LuSn–a-HfO$_2$ interface
functional: r²SCAN
remark: a learned potential made the glass; this method failed a lab check: effective work function on HfO₂
effective workfunction Φ$_{eff}$: 3.29 eV